{"compound": "Mn3WO6 (manganese tungsten oxide)", "space_group": "R-3", "method": "TASK", "remark": "not the ground state", "E_onset (α = 10 μm⁻¹) [eV]": 1.946, "optical reflectivity at a wavelength of 589 nm [%]": 23.75, "n at 589 nm": 2.670, "extinction coefficient at 589 nm": 0.733, "n at 193 nm": 1.653, "extinction coefficient at 193 nm": 0.927}
{"compound": "SrSnO3 (strontium tin oxide)", "space_group": "R-3", "method": "r²SCAN", "electron density-of-states effective mass [m₀]": 0.38, "CB effective density of states at 300 K [cm⁻³]": 5.8e+18, "energy distance from the lowest conduction band to the next [eV]": 3.34, "mh [m₀]": 3.0, "valence band DOS mass [m₀]": 11, "NV (300 K) [cm⁻³]": 9.3e+20}
{"compound": "TbAu2Al2", "space_group": "P4/nmm", "method": "r²SCAN", "reflectance at 450 nm [%]": 46, "reflectance at 550 nm [%]": 47, "reflectance at 633 nm [%]": 58, "reflectance at 650 nm [%]": 59}
{"compound": "CsBC2F8", "space_group": "P2_1/m", "method": "HSE06", "theoretical smallest direct gap [eV]": 8.50, "theoretical fundamental gap including spin–orbit effects [eV]": 8.37}
{"compound": "BaYFe2O5", "space_group": "Pmma", "method": "r2SCAN+U", "shear modulus [GPa]": 62.3, "Young modulus [GPa]": 163, "Poisson ratio": 0.31, "density ρ [g/cm^3]": 5.91, "bulk modulus B [GPa]": 136, "universal anisotropy index A^U": 1.0}
{"compound": "SrNiAgSi", "space_group": "R3m", "method": "PBEsol", "V/N [Å³ per atom]": 20}
{"compound": "intermetallic Ag2Ga3Al", "space_group": "C2/m", "method": "r²SCAN", "number of electrons in occupied 3p states per Al atom": 2.1, "occupied Al 3p band center relative to the Fermi level [eV]": -4.45}
{"compound": "CrReO4 (chromium rhenium oxide)", "space_group": "C2/m", "method": "r2SCAN+U", "average on-site force constant of Cr [N/m]": 362, "average on-site force constant of Re [N/m]": 591, "average on-site force constant of O [N/m]": 262}
{"compound": "LiCoAsO4", "space_group": "Pnma", "method": "HSE06", "magnitude of the largest Co magnetic moment within atomic spheres [Bohr magnetons]": 2.63}
{"compound": "AgAlGeSe4", "space_group": "I-4", "method": "r2SCAN+rVV10", "F_vib including zero-point energy at 50 K [meV atom⁻¹]": 30, "F_vib including zero-point energy at 100 K [meV atom⁻¹]": 25, "F_vib including zero-point energy at 200 K [meV atom⁻¹]": 3, "F_vib including zero-point energy at 298 K [meV atom⁻¹]": -30, "F_vib including zero-point energy at 600 K [meV atom⁻¹]": -174, "F_vib including zero-point energy at 1000 K [meV atom⁻¹]": -423}
{"compound": "Ca2InOsO6", "space_group": "P21/c", "system": "at 600 K", "method": "r²SCAN", "frequency at 50% cumulative lattice thermal conductivity for 100 nm grains [cm^-1]": 75, "frequency at 90% cumulative lattice thermal conductivity for 100 nm grains [cm^-1]": 291}
{"compound": "Ag2GeO3", "space_group": "P2_12_12_1", "method": "r²SCAN", "root-mean-square displacement of Ag along one axis at 298 K [Å]": 0.125, "root-mean-square displacement of Ge along one axis at 298 K [Å]": 0.096, "root-mean-square displacement of O along one axis at 298 K [Å]": 0.119}
{"compound": "LaScS3 (lanthanum scandium sulfide)", "space_group": "Pnma", "method": "r²SCAN", "V/N [Å³ per atom]": 23}
{"compound": "NiAs-type AlAs", "space_group": "P6_3/mmc", "system": "substitutional Cu on the Al site, x_Cu = 8.33%", "method": "PBEsol+D3", "density of electronic states g(E) within roughly 0.4 eV on either side of the Fermi level [states/eV per atom]": 0.336}
{"compound": "intermetallic YPdSn", "space_group": "Pnma", "method": "r²SCAN", "V/N [Å³ per atom]": 22}
{"compound": "BaCe2NiS5", "space_group": "I4/mcm", "method": "r²SCAN", "magnetization M [Bohr magnetons per atom]": 0.0}
{"compound": "RbY3S4 (rubidium yttrium sulfide)", "space_group": "P6_3/mmc", "method": "r²SCAN", "E_f [eV per atom]": -2.2}
{"compound": "AgAlSi2As4", "space_group": "I-42m", "method": "r²SCAN", "E_f [eV per atom]": -0.1}
{"compound": "TiSi2O6", "space_group": "C2/c", "system": "O self-interstitial, at the chemical potential limit most favorable to the defect", "method": "r2SCAN with HSE06 band edges", "remark": "further charges may be stable", "defect formation energy of the +2 charge state for EF at the valence band edge [eV]": -0.07, "defect formation energy of the +1 charge state for EF at the valence band edge [eV]": 1.57, "defect formation energy of the 0 charge state for EF at the valence band edge [eV]": 3.15, "defect formation energy of the -1 charge state for EF at the valence band edge [eV]": 6.56, "defect formation energy of the -2 charge state for EF at the valence band edge [eV]": 9.59}
{"compound": "NaNd(SeO4)2", "space_group": "I-4m2", "method": "r2SCAN shifted to the HSE06 gap", "ordinary refractive index at 589 nm": 1.71, "refractive index along the c axis at 589 nm": 1.80}
{"compound": "LiGa", "space_group": "Fd-3m", "method": "HSE06 + spin-orbit coupling", "Seebeck coefficient S of the undoped material at 300 K [μV K⁻¹]": -2, "Seebeck coefficient S of the undoped material at 600 K [μV K⁻¹]": 1, "Seebeck coefficient S of the undoped material at 900 K [μV K⁻¹]": 1}
{"compound": "Mg4NiZn", "space_group": "I4/mcm", "method": "r²SCAN", "width of the hyperbolic frequency range [eV]": 0.00, "avg. Im ε_inter for λ from 800 to 2500 nm": 43}
{"compound": "intermetallic TaPtAl", "space_group": "F-43m", "method": "r²SCAN", "compression modulus [GPa]": 190}
{"compound": "Ca3Ni2Zn2Sb4 (calcium nickel zinc antimonide)", "space_group": "P-3m1", "method": "r²SCAN", "magnetic moment at the Ni site [Bohr magnetons]": 0.30}